Computed values

When FeNiSi [Pnma] is calculated with r²SCAN+rVV10, the average energy of a set of vacancies is 1.52 eV.

When the rhombohedral Bi (0001)/tetragonal CuMnAs (001) interface is calculated with r²SCAN+rVV10, the interface separation energy is 1.33 J/m^2, the shortest nearest-neighbour distance across the interface is 2.59 angstrom and the work function of Bi minus that of CuMnAs is -0.674 eV.

When H incorporated on the O sublattice in scheelite-type SrMoO4 (x_H = 2.5%) is calculated with DFT-LDA (remark: doubtful: differences from other cells or methods may come from unequal k-meshes, smearings or other settings), the highest spin magnetic moment among all atomic sites is 0.621 μB.

When ordered Mg0.5Hg0.5Se [Cm] is calculated with HSE, the theoretical band-gap energy is 1.54 eV.

We ran r²SCAN+rVV10 on BaSnBi [Immm] and found that its Ba 5d PDOS at E_F (states/eV/Ba atom) is 0.36, its Sn 5s PDOS at E_F (states/eV/Sn atom) is 0.068, its Sn 5p PDOS at E_F (states/eV/Sn atom) is 0.38, its Bi 6s PDOS at E_F (states/eV/Bi atom) is 0.031 and its Bi 6p PDOS at E_F (states/eV/Bi atom) is 0.32.

When chalcopyrite MgSiAs2 is calculated with r²SCAN+SOC, the n_i at 900 K is 4.3e+15 cm⁻³.

When a vacant Se site in B3 BeSe is calculated with r²SCAN with HSE06 band edges, the PL band width W(300 K) for electron capture by the +2 state is 0.42 eV.

We ran r²SCAN on CaZr4Rh5 [P4/mmm] and found that its Ca 3d PDOS at E_F (states/eV/Ca atom) is 0.27, its Zr 4d PDOS at E_F (states/eV/Zr atom) is 0.68 and its Rh 4d PDOS at E_F (states/eV/Rh atom) is 0.51.

We ran r²SCAN+rVV10 on elpasolite Cs2NaLaCl6 and found that its elastic stiffness constant C11 is 48.2 GPa, its elastic stiffness constant C12 is 9.9 GPa and its elastic stiffness constant C44 is 8.5 GPa.

We ran r²SCAN on CaScPt [P4/nmm] and found that its abs(C_Q) for Sc is 5.85 MHz and its Sc NQR frequency ν_NQR (highest line) is 1.25 MHz.

We ran r²SCAN+SOC on holes in C6H6KNaO7 [P-1] and found that its 300 K Seebeck coefficient when doped to 1e+18 carriers per cubic centimeter is 740 uV/K, its 300 K Seebeck coefficient when doped to 1e+19 carriers per cubic centimeter is 542 uV/K, its 300 K Seebeck coefficient when doped to 1e+20 carriers per cubic centimeter is 342 uV/K and its 300 K Seebeck coefficient when doped to 1e+21 carriers per cubic centimeter is 132 uV/K.

We ran HSE on K2U3N6 [C2/m] and found that its theoretical band-gap energy is 2.59 eV.

We ran r²SCAN on Hf3ZrAs2P2 [P3m1] and found that its reflectance (λ = 450 nm) is 44 %, its reflectance (λ = 550 nm) is 47 %, its reflectance (λ = 633 nm) is 48 % and its reflectance (λ = 650 nm) is 49 %.

We ran PET-OMat-S (machine-learned potential) on Mo3WPt8 [Immm] and found that its atomic volume is 15.6 Å³ per atom.

When LiNiFeF6 [P42nm] is calculated with r²SCAN+U, the effective DOS N_v (T = 300 K) is 1.4e+21 cm⁻³, the energy offset ΔE to the next same-spin valence band is 0.00 eV and the splitting between the highest spin-up and highest spin-down valence states is 0.20 eV.

When BaSr3O3 [R3m] is calculated with GGA-PBEsol, the formation energy is -2.20 eV atom⁻¹.

When ZnAl2Se4 [Cmcm] is calculated with r²SCAN, the high-frequency dielectric constant ε_∞ (r2SCAN) is 10.00.

When L10 NiFe (under uniaxial strain of +3% in the [100] direction) is calculated with optPBE-vdW, the DOS within ~0.2 eV of E_F is 0.689 states/eV per atom, the average Fermi velocity is 4.210 10⁵ m/s, the spin polarisation of the electronic states near the Fermi level is -52.87 %, the highest spin magnetic moment among all atomic sites is 2.643 μB and the σ (uniaxial, tension positive) is 7.487 GPa. When unstrained Fe0.5Ni0.5 (alloy, Fm-3m) is measured, the ordered moment is 2.54 μB (single crystal, for Fe, 300 K, disordered, neutron scattering).

When TeSe2 [C2/m] is calculated with optB86b-vdW (remark: doubtful: it relaxed to a cell whose proportions differ from the given one's by over 8%), the softest optical mode frequency at q = 0 (negative if unstable) is -68.09 cm⁻¹.

When TlCdF3 [Pm-3m] is calculated with MS1, the optical transition energy (median) is 7.941 eV.

When interstitial P in zinc-blende Ge0.5Si0.5 is calculated with r²SCAN with HSE06 band edges, the luminescence band maximum for radiative capture of a hole by the defect with charge -1 is 0.45 eV.

When MnNi7 [P-6m2] is calculated with MACE-MPA-0 (machine-learned potential), the atomic volume is 11.1 Å³ per atom.

We ran r²SCAN+rVV10 on C16H13FO2S [P-1] and found that its E above hull is 227 meV/atom, its cohesive energy of the solid is 5.11 eV atom⁻¹ and its crystal density is 1.51 g/cm³.

We ran r²SCAN on RbLiCrO4 [P63] and found that its square of the largest thickness-shear coupling factor k is 2.9 %, its maximum clamped-film piezoelectric constant e_31,f is 0.24 C/m2 and its maximum energy harvesting figure of merit is 1.1 GPa.

When CrFe3Sb4 [P-3m1] is calculated with r²SCAN, the K_0 is 77 GPa.

We ran r²SCAN with HSE06 band edges on S vacancy in ZnS [P3m1] (site 1a at 0 0 0.34) (remark: further charges may be stable) and found that its ZPL (h⁺ capture at q = +1) is 2.06 eV, its reorganization energy for hole capture by the q = +1 defect is 1.11 eV, its average phonon energy for hole capture in charge state +1 is 18 meV, its lower-bound estimate of the Huang–Rhys parameter S for hole trapping in charge state +1 is 60.2, its classical hole capture barrier (q = +1) is 0.20 eV and its luminescence band maximum for radiative capture of a hole by the defect with charge +1 is 0.95 eV.

We ran r²SCAN on Gd2GeWO8 [I-4] and found that its E above hull is 0.0 meV/atom, its cohesive energy of the solid is 6.47 eV atom⁻¹, its crystal density is 7.83 g/cm³ and its formation energy with SOC is -2.916 eV atom⁻¹.

We ran r²SCAN on Cr3Si-type Mo3Os and found that its Mo 4d PDOS at E_F (states/eV/Mo atom) is 0.83 and its Os 5d PDOS at E_F (states/eV/Os atom) is 0.85.

When Sr2IrTaO6 [P63/mmc] is calculated with r²SCAN, the magnetic moment per atom is 0.00 μB per atom.

When YAuSi2 [P21/m] is calculated with r²SCAN, the avg. Im ε_inter for λ from 800 to 2500 nm is 40.

We ran HSE on the SrCu2As2 (100) surface [P4/nmm] (10.6 Å thick layer) and found that its WF is 4.03 eV.

We ran r²SCAN+rVV10 on Ca2CuO2Br2 [I4/mmm] and found that its rms thermal displacement of Ca atoms parallel to c at 298 K is 0.111 angstrom, its √⟨u_⊥c²⟩ of Ca at 298 K is 0.087 angstrom, its rms thermal displacement of Cu atoms parallel to c at 298 K is 0.106 angstrom, its √⟨u_⊥c²⟩ of Cu at 298 K is 0.060 angstrom, its rms thermal displacement of O atoms parallel to c at 298 K is 0.123 angstrom and its √⟨u_⊥c²⟩ of O at 298 K is 0.081 angstrom.